Calculated properties

Calculations on VSnS₄ [R3m, #160] with PBEsol+DMFT yield an electronic heat capacity coefficient γ of 20.454 mJ/(mol K²).
Calculations on Ti4CrC2N3 [I4mm] with PBEsol+DMFT (remark: not the ground state) yield an electronic heat capacity coefficient γ of 23.24 mJ/(mol K²).
Calculations on SnFe₄C₂Se [P-6m2, #187] with PBEsol+DMFT yield an electronic heat capacity coefficient γ of 72.912 mJ/(mol K²).
With PBEsol+DMFT, we obtain for RuNi4Pd [P4/mmm] an electronic heat capacity coefficient γ of 31.698 mJ/(mol K²).
With PBEsol+DMFT, we obtain for MoNbSe2Te2 [P3m1] an electronic heat capacity coefficient γ of 11.256 mJ/(mol K²).
Calculations on yttrium ruthenate pyrochlore (Y2Ru2O7) ((001) plane strained biaxially by -3%) with PBEsol+DMFT yield an electronic heat capacity coefficient γ of 161.0 mJ/(mol K²).
With PBEsol+DMFT, we obtain for the RhYPO (100) surface [P4/nmm, #129] (7.8 Å thin film) an electronic heat capacity coefficient γ of 2.260 mJ/(mol K²).
With PBEsol+DMFT, we obtain for ordered TaMo₀.₇₅W₀.₂₅ [P4/mmm, #123] (at the lattice parameters of Ta₄Nb₃W) an electronic heat capacity coefficient γ of 4.146 mJ/(mol K²).
With PBEsol+DMFT, we obtain for Ga₂Ti₆N [I4/mmm, #139] an electronic heat capacity coefficient γ of 38.025 mJ/(mol K²).
Calculations on VPtHfS₆ [P-31c, #163] with PBEsol+DMFT yield an electronic heat capacity coefficient γ of 54.126 mJ/(mol K²).
With PBEsol+DMFT, we obtain for the CoW (10-10) surface [R-3m, #166] (5.4 Å thin film) an electronic heat capacity coefficient γ of 15.060 mJ/(mol K²).
Calculations on VMoN [P3m1, #156] with PBEsol+DMFT yield an electronic heat capacity coefficient γ of 6.912 mJ/(mol K²).
With PBEsol+DMFT, we obtain for Pd₂CoFeAs₂ [P-4m2, #115] an electronic heat capacity coefficient γ of 29.184 mJ/(mol K²).
Calculations on Pt₆VTa [Cmmm, #65] (+2.4% biaxial strain in (001), no Poisson relaxation) with PBEsol+DMFT yield an electronic heat capacity coefficient γ of 18.192 mJ/(mol K²).
Calculations on CoAuSn [I4/mmm] with PBEsol+DMFT yield an electronic heat capacity coefficient γ of 9.249 mJ/(mol K²).
With PBEsol+DMFT, we obtain for AlRh₂W [P4/mmm, #123] an electronic heat capacity coefficient γ of 2.556 mJ/(mol K²).